Computed values

cubic YZn(110) grown on bcc Cr(110) | r2SCAN+rVV10 | work of separation W_sep: 3.32 J m-2 | shortest interfacial contact distance: 2.61 Å | junction contact potential: -1.05 eV
cubic ZnS(110) with a tetragonal ScVO4(101) overlayer | r2SCAN+rVV10 with HSE06 band edges | valence band lineup (ScVO4 measured from ZnS): -1.81 eV | conduction band lineup (ScVO4 measured from ZnS): -1.07 eV
Pb2ZnNiO6 [R3] | r2SCAN+U | formation energy per atom: -1.23 eV per atom
AuAlClBr3, I-on-Br substitution (I_Br) (site 2 of 3) in a sheet, 1/18 substitution | HSEsol (remark: doubtful) | E_vac − E_CBM: 3.13 eV
SrHgNpBr6 [P312] | r2SCAN+rVV10 | average Bader charge of Sr: 1.59 e | average Bader charge of Hg: 0.07 e | average Bader charge of Np: 2.12 e | average Bader charge of Br: -0.63 e
Zr3Fe2Cu [P4/mmm] | r2SCAN | logarithmic derivative of the magnetic moment with respect to volume: 3.18 | bulk modulus (K): 110 GPa
SiGe [Amm2], +1.5% shear strain between [100] and [001] | PET-MAD-S 1.6 (machine-learned potential) | lowest Γ-point phonon frequency excluding acoustic modes (imaginary reported as negative): 76.46 cm⁻¹
CaMgNiF6 [P-31c] | r2SCAN+U and HSE06 | highest polar LO phonon frequency: 561 cm⁻¹
Cs2InVI6 [C2/m] | r2SCAN+U+rVV10 | Cs-site Vzz: -0.55 ×10²¹ V/m² | EFG asymmetry (Cs): 0.69 | Cs NQCC (absolute value): 0.046 MHz | highest pure quadrupole resonance frequency of cesium: 0.009 MHz | In-site Vzz: -0.62 ×10²¹ V/m² | EFG asymmetry (In): 0.93
KMgCuSe2 [P2/c], at p = 6 GPa | PBEsol | calculated minimum direct band gap: 1.592 eV
AgC3N2H6S [P-1] | r2SCAN and r2SCAN+rVV10 | ε_inf: 3.22 | lattice contribution to the static dielectric constant: 1.40 | refractive index n: 1.79 | linear birefringence: 0.294 | normal-incidence reflectance below the band gap: 0.081 | electronic polarizability αe: 14.0 Å³ per formula unit
Nb8PdSi2Sb4 [I-42m] | r2SCAN | Pd NQCC (absolute value): 20.0 MHz | highest pure quadrupole resonance frequency of palladium: 6.01 MHz | Si-site Vzz: 3.52 ×10²¹ V/m² | EFG asymmetry (Si): 0.16 | Sb-site Vzz: 6.07 ×10²¹ V/m² | EFG asymmetry (Sb): 0.12
gallium oxychloride [Pmmn] | r2SCAN+rVV10 | one-dimensional rms displacement of Ga atoms at 0 K: 0.039 Å | one-dimensional rms displacement of O atoms at 0 K: 0.053 Å | one-dimensional rms displacement of Cl atoms at 0 K: 0.055 Å
YWO4 [P21/m] | r2SCAN+U | theoretical density: 6.85 g/cm^3 | energy relative to competing phases: 95 meV/atom
ordered LaZnAl0.75In0.25 [Pm] | MACE-MPA-0 (machine-learned potential) | isotropic aggregate VS: 2.284 km/s | θD from the mean sound velocity: 261.9 K
Lu4CTe3 [Cmmm] | SevenNet-0 (machine-learned potential) (remark: without LO-TO splitting) | ω_max(Γ): 451 cm⁻¹